Within PBEsol+DMFT, tetragonal InRhHf4 in P4/mmm (-2.4% isotropic strain within the (001) plane) is found to have a largest lasting magnetic moment of any d shell in the paramagnetic regime of 0.078 μ_B, a largest instantaneous d-electron local moment of 1.221 μ_B and a quasi-particle mass in units of the bare band mass of 1.023.

BaCa2Ti2O7 in I4/mmm was studied in HSE06, where its calculated band gap equals 3.2 eV.